[r2SCAN+rVV10] CsH2Br3 (C2/c): first-order pressure coefficient of the electronic gap = 16.4 meV/GPa, computed derivative of the band gap with respect to ln V = -0.17 eV, computed direct-gap volume deformation potential aV = -0.17 eV, bulk modulus = 10.1 GPa
[DFT-r2SCAN] trigonal Rb2LiCoH6 (P-3m1): first-order pressure coefficient of the electronic gap = 91.3 meV/GPa, computed derivative of the band gap with respect to ln V = -1.79 eV, computed direct-gap volume deformation potential aV = -1.84 eV, bulk modulus = 19.6 GPa
[r2SCAN+U+rVV10] cubic perovskite TlMnCl3 (Pm-3m): first-order pressure coefficient of the electronic gap = -65.8 meV/GPa, computed derivative of the band gap with respect to ln V = 2.73 eV, computed direct-gap volume deformation potential aV = 2.41 eV, fractional change in magnetic moment per fractional change in volume = 0.13, bulk modulus = 41.4 GPa
[r2SCAN+U] rhombohedral YMoF6 (R-3): first-order pressure coefficient of the electronic gap = 385 meV/GPa, computed derivative of the band gap with respect to ln V = -1.45 eV, computed direct-gap volume deformation potential aV = -0.34 eV, fractional change in magnetic moment per fractional change in volume = -0.01, bulk modulus = 3.8 GPa